Calculated properties

With Boltzmann equation in the hybrid HSE06, we obtain for tetragonal yttrium oxide chloride (P4/nmm, No. 129) (temperature: 300) an orientationally averaged κph at T = 300 K from the BTE with HSE06 force constants of 4.10 W/m·K, a smallest principal value of the lattice thermal conductivity tensor at 300 K (HSE06) of 1.26 W/m·K, a ratio of the largest to the smallest principal lattice thermal conductivity at 300 K calculated with the HSE06 hybrid functional of 4.4, a mean fractional phonon linewidth ⟨Γ/ω⟩ at T = 300 K from HSE06 of 3.7 % and a proportion of lattice thermal conductivity due to interband phonon tunnelling at 300 K (Boltzmann transport, HSE06) of 5.27 %.
Calculations on tetragonal Be2PbSiAs4 (I-4, No. 82) (temperature: 300) with Boltzmann equation in the hybrid HSE06 yield an orientationally averaged κph at T = 300 K from the BTE with HSE06 force constants of 25.22 W/m·K, a lowest directional lattice thermal conductivity at 300 K from the Boltzmann transport equation with HSE06 of 21.66 W/m·K, a κL anisotropy (max/min) at 300 K from the HSE06 phonon BTE of 1.25, an avg. phonon linewidth/frequency (300 K, BTE, HSE06) of 0.39 % and a proportion of lattice thermal conductivity due to interband phonon tunnelling at 300 K (Boltzmann transport, HSE06) of 0.14 %.
Calculations on orthorhombic Sc2SO6 (P2_12_12_1, No. 19) (temperature: 300) with Boltzmann equation in the hybrid HSE06 yield an orientationally averaged κph at T = 300 K from the BTE with HSE06 force constants of 4.59 W/m·K, a lowest directional lattice thermal conductivity at 300 K from the Boltzmann transport equation with HSE06 of 4.25 W/m·K, a κL anisotropy (max/min) at 300 K from the HSE06 phonon BTE of 1.13, an avg. phonon linewidth/frequency (300 K, BTE, HSE06) of 1.64 % and a proportion of lattice thermal conductivity due to interband phonon tunnelling at 300 K (Boltzmann transport, HSE06) of 12.31 %.